DFT results

1. LiCoS2 (P-3m1), temperature: 300, bands: hse06, carriers: holes, doping: 19: AMSET without the carriers' screening of phonons (r2SCAN's bands fitted to HSE06's, with spin-orbit coupling) mobility of holes at 300 K by AMSET 116 cm²/(V s), mobility of holes at 300 K by AMSET along the second-best axis 85 cm²/(V s), share of polar phonons in the pure crystal's scattering of holes at 300 K 74 %, rate at which polar phonons scatter holes in the pure crystal at 300 K 15.4 per ps, mobility with 10¹⁹ holes per cm³ at 300 K by AMSET 53 cm²/(V s), conductivity with 10¹⁹ holes per cm³ at 300 K by AMSET 84 S/cm
2. ZnAl2As4 (P21), temperature: 300, bands: hse06, carriers: holes, doping: 19: AMSET (r2SCAN's bands fitted to HSE06's, with spin-orbit coupling) mobility of holes at 300 K by AMSET 95 cm²/(V s), mobility of holes at 300 K by AMSET along the second-best axis 84 cm²/(V s), share of polar phonons in the pure crystal's scattering of holes at 300 K 88 %, rate at which polar phonons scatter holes in the pure crystal at 300 K 19.5 per ps, mobility with 10¹⁹ holes per cm³ at 300 K by AMSET 45 cm²/(V s), conductivity with 10¹⁹ holes per cm³ at 300 K by AMSET 72 S/cm
3. wurtz-stannite CZSiS, temperature: 300, bands: hse06, carriers: holes, doping: 19: AMSET (r2SCAN's bands fitted to HSE06's, with spin-orbit coupling) mobility of holes at 300 K by AMSET 36 cm²/(V s), mobility of holes at 300 K by AMSET along the second-best axis 20 cm²/(V s), share of polar phonons in the pure crystal's scattering of holes at 300 K 97 %, rate at which polar phonons scatter holes in the pure crystal at 300 K 46.5 per ps, mobility with 10¹⁹ holes per cm³ at 300 K by AMSET 25 cm²/(V s), conductivity with 10¹⁹ holes per cm³ at 300 K by AMSET 40 S/cm
4. rubidium magnesium hydride (Pm-3m), temperature: 300, carriers: holes, doping: 19: AMSET in r2SCAN mobility of holes at 300 K by AMSET 368 cm²/(V s), Seebeck coefficient with 10¹⁹ holes per cm³ at 300 K by AMSET 364 μV/K, peak power factor with holes at 300 K by AMSET 26.2 μW/(cm K²)
5. ordered Mg0.5Zn0.5O (I41/amd), temperature: 300, bands: hse06, carriers: holes, doping: 19: AMSET (r2SCAN's bands fitted to HSE06's, with spin-orbit coupling) mobility of holes at 300 K by AMSET 45 cm²/(V s), mobility of holes at 300 K by AMSET along the second-best axis 67 cm²/(V s), share of polar phonons in the pure crystal's scattering of holes at 300 K 95 %, rate at which polar phonons scatter holes in the pure crystal at 300 K 40.2 per ps, mobility with 10¹⁹ holes per cm³ at 300 K by AMSET 44 cm²/(V s), conductivity with 10¹⁹ holes per cm³ at 300 K by AMSET 70 S/cm